## AgFeS$_2$ [#122], temperature: 300
Boltzmann equation in the hybrid HSE06 results
remark: without scattering by spins
mean lattice thermal conductivity in HSE06 at 300 K: 1.65 W/(m K)
lattice thermal conductivity in its worst direction at 300 K by the Boltzmann equation in HSE06: 1.46 W/(m K)
ratio of the best direction's lattice thermal conductivity to the worst's at 300 K by the Boltzmann equation in HSE06: 1.19